Crystal  Space group  Method  Result
NbMo2SSe5  Cm  rev-vdW-DF2  unit-cell volume (Z = 2) 365.8 Å³; volume per atom 20.32 Å³
Y2TeO6  R-3  MACE-MPA-0 (machine-learned potential)  unit-cell volume (hexagonal axes, Z = 3) 476.7 Å³
Sn3Ge2Sb2Te8  P-3m1  r2SCAN+rVV10  unit-cell volume (15 atoms) 458.2 Å³
Rb3Mg2NiF9  P63/mmc  PBE+U  unit-cell volume (30 atoms) 439.5 Å³
cubic SrTiO3  Pm-3m  PBEsol+U  unit-cell volume 60.48 Å³; number of atoms in the cell 5
SrCoCO2  P4/mmm  PET-OMat-S (machine-learned potential)  unit-cell volume 60.13 Å³; number of formula units Z 1; volume per atom 12.03 Å³
ScV2Al4  I4/mmm  r²SCAN  unit-cell volume 226.8 Å³; number of atoms in the cell 14
ScMg2Zn  F-43m  r²SCAN  unit-cell volume (16 atoms) 313.3 Å³